First-principles data

With PET-OMat-S (machine-learned potential), we obtain for AsLa2N [P4/mmm] a lowest zone-center optical phonon frequency (negative if imaginary) of -213.2 cm-1.
With SCAN, we obtain for B2Ni2PdRu [Fmm2] (-2.4% isotropic strain within the (010) plane) (remark: doubtful: the average over energy may be far from the value at the Fermi level itself, and can even change the other way) a density of states within about 0.2 eV of the Fermi energy of 0.404 states/eV per atom.
Calculations on Ca2NBr [R-3m] with DFT (r2SCAN) yield an electronic part of the relative permittivity (ε_el) of 4.56, a lattice contribution to the permittivity ε_latt of 7.97, an index of refraction of 2.13, a n_max − n_min of 0.033, a sub-gap reflectivity R of 0.131 and an electronic polarizability α_e of 10.5 Å³ per formula unit.
Calculations on Cs2Hg2Se3 [C2/m] with evGW0@PBEsol yield a calculated lowest direct bandgap of 1.141 eV.
Calculations on GaTa2Zr [Cmcm] with DFT (r2SCAN) (remark: metallic, and in good metals electrons carry most of the heat) yield a ratio of bulk modulus to shear modulus of 2.64, a longitudinal wave velocity of 4.44 km/s, a transverse wave speed c_T of 2.23 km/s, a Debye velocity of 2.50 km/s, a Debye temperature T_D of 280 K and a minimum lattice thermal conductivity κ_min of 0.70 W/mK.
Calculations on CaPd2SrZn2 [P-3m1] with DFT (r2SCAN) yield a wavelength of the reflectance dip of 740 nm and a reflectance at the dip minimum of 54 %.
Calculations on the (10-10) surface of ScSe [P63/mmc] with DFT (r2SCAN) yield a WF of 3.6 eV.
Calculations on La2CoHfO6 [P21/c] with r2SCAN+U (remark: without LO-TO splitting) yield a highest optical phonon frequency at Γ of 692 cm-1.
With CHGNet 0.3.0 (machine-learned potential), we obtain for high-temperature BaO3Si (1.5 GPa) an atomic volume of 16 A^3/atom.
With r2SCAN with HSE06 band edges, we obtain for a Ti self-interstitial in ordered Hf0.5Ti0.5O2 [P2/c] (remark: further charges may be stable) a ZPL energy for hole capture by the +3 charge state of 3.25 eV, a relaxation energy for hole capture in charge state +3 of 0.74 eV, an average phonon energy for hole capture in charge state +3 of 73 meV, a lower bound on the Huang–Rhys factor S for hole capture in charge state +3 of 10.1, a classical hole capture barrier (q = +3) of 2.13 eV and a PL band maximum ħω_max for radiative capture of a VBM hole in charge state +3 of 2.51 eV.
With r2SCAN+rVV10, we obtain for C16H20MnN6O8 [P-1] a shortest Mn–O distance of 2.14 Å.
Calculations on Al2As2Fe2O17Sr7Ti4 [I4/mmm] (u: 7.2, double counting: fixed, bands: pbesol, kelvin: 600) with PBEsol+DMFT at 600 K with U = 7.2 eV and a fixed double counting, paramagnetic yield a PM-state E_gap (DMFT) of 0.0 eV, a mass enhancement m*/m from DFT+DMFT of 3.06, a DMFT electronic specific heat coefficient per formula unit of 26.5 mJ/(mol K²), a DMFT long-time local moment along one axis in the paramagnetic state, maximum over sites of 1.29 μB and a largest single-axis instantaneous local moment from dynamical mean-field theory of 2.17 μB.
With DFT (r2SCAN), we obtain for In2Mg3Sn [P4/mmm] a bulk modulus B_0 of 48 GPa.
With r2SCAN+U, we obtain for NiO9P3 [Pbcm] an average Bader volume per Ni atom of 7.4 Å³, an average Bader volume per P atom of 2.9 Å³ and an average Bader volume per O atom of 15.9 Å³.
Calculations on SrPt2Au3 [P6/mmm] with DFT (r2SCAN) yield an absorptive part ε_2 of the interband dielectric function averaged from 800 to 2500 nm of 27.
Calculations on Be2CdSe2Te4Zn3 [C2] (-2% strain applied along the [100] axis) with PET-OMat-S (machine-learned potential) yield an atomic volume of 26 A^3/atom.
Calculations on Ge2IrMg2 [P4/mbm] with DFT (r2SCAN) yield a mean net atomic charge of Mg from Bader analysis of 1.63 e, a mean net atomic charge of Ir from Bader analysis of -1.42 e and a mean net atomic charge of Ge from Bader analysis of -0.92 e.
Calculations on the Na vacancy in FNaO4PY [C2/m] (growth conditions giving the lowest defect formation energy) with r2SCAN with HSE06 band edges (remark: further charges may be stable) yield a formation energy with the Fermi level at midgap of -0.73 eV.
Calculations on mullite-type Mn2O5Y with r2SCAN+U yield a calculated smallest direct gap of 1.80 eV. Measurements on it find an optical gap of 1.21 eV.
Calculations on Au2CaInS4 [I-42m] with PET-MAD-S 1.6 (machine-learned potential) yield a lowest zone-center optical phonon frequency (negative if imaginary) of -50.13 cm-1.
Calculations on Cl2Cs6HI3 [C2/m] with r2SCAN+rVV10 yield an E_above_hull of 53 meV per atom, a cohesive energy per atom of 2.84 eV per atom, a volumetric mass density of 3.71 g cm⁻³ and a spin-orbit-corrected formation energy per atom of -1.672 eV per atom.
Calculations on a substitutional Sr impurity at the K site in FK3O4Se [I4/mcm] (8h site at (0.19, 0.69, 0)) with r2SCAN with HSE06 band edges yield a no. of unpaired electrons for defect charge +1 of 0.00, a no. of unpaired electrons for defect charge 0 of 1 and a no. of unpaired electrons for defect charge -1 of 0.00.
Calculations on an O8SnTi3(011) slab [Immm] (outermost layer 2 O, subsurface 2 Ti and, on the other side, outermost layer 2 O, subsurface TiSn) with DFT (r2SCAN) yield an average surface energy of 1.01 J/m2 and an average tensile surface stress (τ_11 + τ_22)/2 of 0.2 N/m.
Calculations on BBiS4Sn [P21] with r2SCAN+rVV10 yield a shear modulus of elasticity of 13.9 GPa, a modulus of elasticity of 34.9 GPa, a Poisson's ratio (μ) of 0.25, a volumetric mass density of 4.76 g cm⁻³, a hydrostatic bulk modulus of 22.0 GPa and an elastic anisotropy index Aᵁ of 2.9.
Calculations on Na2AlCrF8 [Cmmm] with r2SCAN+U yield a calculated E_gap of 3.4 eV.
With r2SCAN+rVV10, we obtain for Bi2CuMnSe5 [Cmc21] a shortest Cu–Se distance of 2.37 Å, a shortest Mn–Se distance of 2.62 Å and a shortest Bi–Se distance of 2.77 Å.
Calculations on EuKS4Si [P21] with RPBE yield a formation energy from the elements of -1.2 eV per atom.
Calculations on Cd3HgTe6Zn2 [P3m1] with PET-OMat-S (machine-learned potential) yield a Hill shear modulus of 14.93 GPa, a Hill Young's modulus E_H of 39.39 GPa, a second-order elastic constant C11 of 56.42 GPa, a second-order elastic constant C12 of 28.63 GPa, a second-order elastic constant C13 of 22.33 GPa and a second-order elastic constant C33 of 66.99 GPa.
With DFT (r2SCAN), we obtain for CrRh3S4 [P-43m] an ε″ (interband, 0.5 eV) of 34, an ε″ (interband, 0.75 eV) of 26, an ε″ (interband, 1 eV) of 18, an ε″ (interband, 1.25 eV) of 9.8, an ε″ (interband, 1.5 eV) of 17 and an ε″ (interband, 2 eV) of 22.
Calculations on BaSr5S6 [C2/m] with r2SCAN+rVV10 yield an E_above_hull of 11 meV per atom, a cohesive energy per atom of 5.01 eV per atom and a volumetric mass density of 3.78 g cm⁻³.
With DFT (r2SCAN), we obtain for AuPtSr2 [P4/mmm] a formation energy from the elements of -0.8 eV per atom.
With DFT (r2SCAN), we obtain for Cu2ScY2 [P4/mbm] a ratio of absorption cross-section to particle volume for a small sphere suspended in water at wavelengths of 400 to 700 nm of 29 μm²/μm³ and a ratio of absorption cross-section to particle volume for a small sphere suspended in water at wavelengths of 700 to 1350 nm of 5.5 μm²/μm³.